DFT results

Zr6Al3CN2 in C2/m, monoclinic; r²SCAN; formation enthalpy: -1.04 eV/atom
La3CuGeSe7 in P63, hexagonal, copper-site magnesium (Mg_Cu); r2SCAN+rVV10 with HSE06 band edges (remark: further charges may be stable); (+/0) CTL above the VBM: 2.11 eV; (+/0) CTL below the CBM: 0.03 eV
Li4TiSnO6 in C2/m; GGA-PBEsol; formation enthalpy: -2.29 eV/atom
SnGeTe2 in R3m, Te vacancy, site 3a at 0 0 0.78; r2SCAN+rVV10 with HSE06 band edges (remark: further charges may be stable); unpaired-spin count for q = +1: 1; unpaired-spin count for q = 0: 0.00